First-principles data

According to DFT-r2SCAN, Nb5Ga (Cmmm) has a bulk modulus B0 of 171 GPa.

At the DFT-r2SCAN level, CrY2MgB (P4/mmm) shows a bulk modulus B0 of 64 GPa.

According to DFT-r2SCAN, Sc2VIr5B2 (P4/mbm) has a bulk modulus B0 of 252 GPa.

At the DFT-HSE06 level, Au2AlGaO4 (R-3m) (on the lattice of Ag2AlGaO4) shows a bulk modulus B0 of 186 GPa.

At the DFT-PBEsol level, NiPtRu2 (Pmmm) shows a bulk modulus B0 of 299 GPa.

According to DFT-r2SCAN, PdNi7 (P-6m2) has a bulk modulus B0 of 205 GPa.

According to MACE-MPA-0 (machine-learned potential), SnGeSiO6 (P312) has a bulk modulus B0 of 212 GPa.

At the DFT-r2SCAN level, PtMg2Ge2 (C2/m) shows a bulk modulus B0 of 90 GPa.

At the DFT-r2SCAN level, Y8PSe3S4 (R-3m) shows a bulk modulus B0 of 90 GPa.

At the r2SCAN+rVV10 level, Se (R-3) shows a bulk modulus B0 of 16 GPa. Measurements on Se (hexagonal, P3121) find a bulk modulus of 9.27 GPa (piston displacement).

According to DFT-r2SCAN, Ca3Au2Ge3 (Cmcm) has a bulk modulus B0 of 59 GPa.

According to r2SCAN+rVV10, Mo2TaTi2 (R-3m) has a bulk modulus B0 of 188 GPa.

According to DFT-r2SCAN, GaLiK2As2 (Cmce) has a bulk modulus B0 of 28 GPa.

According to DFT-r2SCAN, PtCa2Ge3 (P6/mmm) has a bulk modulus B0 of 70 GPa.

At the PET-OMat-S (machine-learned potential) level, Cd5Y (Cmmm) shows a bulk modulus B0 of 50 GPa.

According to r2SCAN+U, MoGdSr2O6 (P21/c) has a bulk modulus B0 of 142 GPa.

At the DFT-r2SCAN level, Co2FeV (P4/mmm) shows a bulk modulus B0 of 192 GPa.

According to r2SCAN+U, Co2As2O5 (C2/c) has a bulk modulus B0 of 40 GPa.

According to DFT-r2SCAN, Mg3HgS4 (P-43m) has a bulk modulus B0 of 59 GPa.

According to r2SCAN+U, Cr5O12 (Pbcn) has a bulk modulus B0 of 68 GPa.

According to DFT-r2SCAN, Fe2CaN3 (Cmc21) has a bulk modulus B0 of 134 GPa.

According to PET-OMat-S (machine-learned potential), GaPdSr (P-62m) has a bulk modulus B0 of 55 GPa.

At the r2SCAN+rVV10 level, InKTe2 (I4/mcm) shows a bulk modulus B0 of 22 GPa.

According to r2SCAN+rVV10, GaLa2N3 (C2/c) has a bulk modulus B0 of 137 GPa.

According to PET-OMat-S (machine-learned potential), Mo2CrTiC2N2 (P3m1) (1/1 superlattice) has a bulk modulus B0 of 318 GPa.

At the rVV10 level, Sn2As2STe4 (P-3m1) shows a bulk modulus B0 of 41 GPa.

According to MACE-MPA-0 (machine-learned potential), Hg3Ir2Sc3 (P-62m) (in the unit cell of Sc3Ir2Ag3) has a bulk modulus B0 of 116 GPa.

At the DFT-r2SCAN level, Zr5Mn4Rh (P4/mmm) shows a bulk modulus B0 of 91 GPa.

According to r2SCAN+U, V4O5 (I4/m) has a bulk modulus B0 of 185 GPa.

At the DFT-PBEsol level, Sn6SiGe5 (Cm) (remark: doubtful: it relaxed to a cell whose proportions differ from the given one's by over 8%) shows a bulk modulus B0 of 54 GPa.

According to DFT-r2SCAN, Zr10RhSb5 (I422) has a bulk modulus B0 of 123 GPa.

At the DFT-r2SCAN level, ErPt5Si (P4/mmm) shows a bulk modulus B0 of 210 GPa.